DFT results

r2SCAN meta-GGA predicts that CuAu5Zn4 (P4/mmm) has a DOS at E_F of 0.25 per eV per atom.

r2SCAN meta-GGA predicts that Zr3N (Cmme) has a DOS at E_F of 0.58 per eV per atom.

r2SCAN meta-GGA predicts that Au2PdV (P2_1/m) has a DOS at E_F of 0.50 per eV per atom.

r2SCAN meta-GGA gives Tm2YbS4 (Pnma) a DOS at E_F of 0.34 per eV per atom.

r²SCAN+rVV10 gives OsKP (P4/nmm) a DOS at E_F of 0.40 per eV per atom.

r2SCAN meta-GGA gives Ga2CoY (Cmmm) a DOS at E_F of 0.48 per eV per atom.

r2SCAN meta-GGA predicts that TiCo4Al3 (I4/mmm) has a DOS at E_F of 0.25 per eV per atom.

r2SCAN meta-GGA predicts that AlGa6Zn5 (C2/m) has a DOS at E_F of 0.27 per eV per atom.

r2SCAN meta-GGA gives Tc2O3F3 (R-3) a DOS at E_F of 0.35 per eV per atom.

r2SCAN meta-GGA predicts that Ga3Pt2Ca2Ge (Cm) has a DOS at E_F of 0.34 per eV per atom.

r2SCAN meta-GGA predicts that Mg3Ge2 (P43212) has a DOS at E_F of 0.25 per eV per atom.

r2SCAN meta-GGA gives Be4Cu3Co (P4/mmm) a DOS at E_F of 0.24 per eV per atom.

r2SCAN meta-GGA predicts that CaAuSi (Pnma) has a DOS at E_F of 0.39 per eV per atom.

r²SCAN+rVV10 gives Bi2SbSe3 (P-3m1) a DOS at E_F of 0.041 per eV per atom.

r2SCAN meta-GGA gives Ca2Al3Si4 (Cmc21) a DOS at E_F of 0.34 per eV per atom.

r2SCAN meta-GGA gives Al2PdIr2CoTi2 (P-4m2) a DOS at E_F of 0.44 per eV per atom.

r2SCAN meta-GGA predicts that Ba2Pd4Ga3Si (P-4m2) has a DOS at E_F of 0.53 per eV per atom.

r2SCAN meta-GGA predicts that UB2 (P6/mmm) has a DOS at E_F of 0.66 per eV per atom.

r2SCAN meta-GGA gives RhMn5Ti6 (Immm) a DOS at E_F of 0.65 per eV per atom.

r2SCAN meta-GGA predicts that Mg2In (Pmmn) has a DOS at E_F of 0.31 per eV per atom.

r2SCAN meta-GGA gives MgNiIr (Imma) a DOS at E_F of 0.68 per eV per atom.

r2SCAN meta-GGA predicts that Cu5Pt2B (Pbam) has a DOS at E_F of 0.31 per eV per atom.

r2SCAN meta-GGA predicts that Cr5Rh6Si (Immm) has a DOS at E_F of 0.65 per eV per atom.

r2SCAN meta-GGA predicts that Mo4Cr2Al3C3 (C2/c) has a DOS at E_F of 0.42 per eV per atom.

r2SCAN meta-GGA gives RhNb6Ti2 (C2/m) a DOS at E_F of 1.17 per eV per atom.

r2SCAN meta-GGA predicts that La10Si8N3 (P-62m) has a DOS at E_F of 0.28 per eV per atom.

r2SCAN meta-GGA gives Al3Mo4Nb2C3 (C2/c) a DOS at E_F of 0.63 per eV per atom.

r2SCAN meta-GGA gives Pd2Ni2Ti3As4 (Pm) a DOS at E_F of 0.19 per eV per atom.

r2SCAN meta-GGA gives marcasite-type CoSb2 a DOS at E_F of 0.28 per eV per atom.

r2SCAN meta-GGA gives Al2ZnAu4Y (R-3m) a DOS at E_F of 0.34 per eV per atom.

r2SCAN meta-GGA predicts that Rh2LaBaN2 (P-4m2) has a DOS at E_F of 0.33 per eV per atom.

r2SCAN meta-GGA predicts that Au7Cu5La (Imm2) has a DOS at E_F of 0.30 per eV per atom.